First-principles data

| compound | symmetry | functional | result |
|---|---|---|---|
| W2Ti | Cmmm | EAM (force field) | volume of the unit cell 196.4 Å³; number of formula units Z 4 |
| CoCuAl2 | P4/mmm | EAM (force field) | unit-cell volume (Z = 1) 53.45 Å³ |
| lanthanum magnesium silicide (LaMg$_{2}$Si$_{2}$) | No. 164 | BEEF-vdW | volume of the conventional unit cell 123.8 Å³; number of formula units Z 1 |
| Zr2Ti5Co2Rh | P4/mbm | DFT (r2SCAN) | volume of the conventional unit cell (Z = 2) 327.2 Å³ |
| Hg3Be2S5 | R3m | DFT-PBEsol | unit cell volume (hexagonal axes, 30 atoms) 617.2 Å³; volume per atom 20.57 Å³ |
| Ca$_{2}$RhPt$_{3}$Al$_{4}$ intermetallic | No. 115 | DFT (r2SCAN) | cell volume (10 atoms) 184.1 Å³ |
| praseodymium iridium aluminum silicide (PrIrAl$_{4}$Si$_{2}$) | No. 123 | DFT (r2SCAN) | cell volume V 144.6 Å³; number of formula units Z 1; volume per atom 18.08 Å³ |
| HgCdOSe | No. 29 | DFT (r2SCAN) | unit cell volume (Z = 4) 343.5 Å³ |
| ZrSiO4 | I41/amd | rigid-ion Morse (force field) | volume of the unit cell (24 atoms) 262.0 Å³; volume per atom 10.92 Å³ |
| lanthanum indium nitride (La$_{6}$In$_{2}$N) | No. 225 | TM | cell volume V (Z = 4) 1055 Å³ |
| rhombohedral KNbO$_{3}$ | - | DFT-PBE | unit cell volume (hexagonal axes) 201.1 Å³; number of formula units Z 3 |
| Mg$_{2}$CrBi intermetallic | No. 51 | r²SCAN+rVV10 | cell volume V 1040 Å³; number of atoms in the cell 48 |
| NaIn$_{2}$Ga intermetallic | No. 62 | r²SCAN+rVV10 | unit cell volume 378.1 Å³; number of atoms in the cell 16; volume per atom 23.63 Å³ |
| lutetium germanide (LuGe) | No. 63 | PET-MAD-S 1.6 (machine-learned potential) | volume of the conventional unit cell (8 atoms) 166.5 Å³; volume per atom 20.81 Å³ |
| lead zirconium oxide (PbZrO$_{3}$) | No. 62 | vdW-DF-cx | cell volume V 283.2 Å³; number of atoms in the cell 20 |
| RbK4CuO2Se | P4/mmm | vdW-DF-cx | unit cell volume (9 atoms) 250.9 Å³ |
| lutetium tantalum oxide (Lu$_{3}$TaO$_{7}$) | No. 20 | DFT (r2SCAN) | volume of the unit cell 561.0 Å³; number of atoms in the cell 44 |
| BaRhGa | P4/nmm | DFT (r2SCAN) | unit cell volume (6 atoms) 164.3 Å³ |
| 4Hb-TaSe$_{2}$ | - | DFT (LDA) | unit-cell volume (Z = 4) 245.1 Å³ |
| indium gallium phosphide (In$_{2}$GaP$_{3}$) | No. 119 | PBEsol+D3 | unit cell volume (Z = 2) 279.0 Å³ |
| KGaPH | No. 156 | hybrid DFT (HSE06) | cell volume 80.77 Å³; number of atoms in the cell 4; volume per atom 20.19 Å³ |
| Tm2GeTe4 | Fd-3m | r²SCAN+rVV10 | cell volume V 1924 Å³; number of atoms in the cell 56; volume per atom 34.35 Å³ |
| magnesium zinc oxide (MgZnO$_{2}$) | No. 156 | DFT-PBEsol | unit cell volume 47.31 Å³; number of formula units Z 1; volume per atom 11.83 Å³ |
| Al3B2P5 | R3m | DFT-PBEsol | conventional cell volume (hexagonal axes, 30 atoms) 503.9 Å³; volume per atom 16.80 Å³ |
| B2 WMo | No. 221 | DFT-PBEsol | volume of the unit cell 31.02 Å³; number of formula units Z 1 |
| WS3 | P6/mmm | PET-OMAD-S (machine-learned potential) | unit cell volume 324.0 Å³; number of atoms in the cell 12 |
| CaAuAs | P63/mmc | DFT (r2SCAN) | unit cell volume (6 atoms) 134.3 Å³; volume per atom 22.38 Å³ |
| SmAlGe$_{2}$O$_{7}$ | No. 14 | hybrid DFT (HSE06) | cell volume (Z = 4) 527.1 Å³ |
| SbB$_{2}$As$_{3}$ | No. 164 | PBE+D3(BJ) | conventional cell volume 209.8 Å³; number of atoms in the cell 12 |
| NiAu$_{2}$Zn intermetallic | No. 99 | DFT (r2SCAN) | unit cell volume 58.56 Å³; number of formula units Z 1 |
| In$_{2}$Ga$_{2}$PAs$_{3}$ | No. 156 | PET-OMat-S (machine-learned potential) | cell volume 207.7 Å³; number of atoms in the cell 8 |
| GaAlN2 | P3m1 | DFT-PBE | unit cell volume 179.2 Å³; number of formula units Z 4 |